Calculated properties

crystal & symmetry & method & cell volume [Å³] & number of atoms in the cell \\
\hline
CaPtGa5 & P4/mmm & r2SCAN & 129.7 & 7 \\